Computed values

an optimally tuned hybrid (PBE-based, with a spin-orbit correction) predicts that Ba2ZnSi2O7 (C2/c, No. 15) has an offset of the lowest direct gap above the band gap, calculated with the optimally tuned hybrid of 0.15 eV. an optimally tuned hybrid (PBE-based, with a spin-orbit correction) gives Ba2HfO4 (I4/mmm, No. 139) an offset of the lowest direct gap above the band gap, calculated with the optimally tuned hybrid of 0.13 eV. an optimally tuned hybrid (PBE-based, with a spin-orbit correction) predicts that BaCu2GeSe4 (P3121, No. 152) has an offset of the lowest direct gap above the band gap, calculated with the optimally tuned hybrid of 0.02 eV. an optimally tuned hybrid (PBE-based) gives (CH8N5)(C4N5) (P21, No. 4) an offset of the lowest direct gap above the band gap, calculated with the optimally tuned hybrid of 0.07 eV, a tuned short-range Fock exchange fraction α of 37.5 % and a WF spread Ω for the orbital used to tune the hybrid of 2.94 Å². an optimally tuned hybrid (PBE-based, with a spin-orbit correction) predicts that AgSbO3 (Pmma, No. 51) has an offset of the lowest direct gap above the band gap, calculated with the optimally tuned hybrid of 0.23 eV.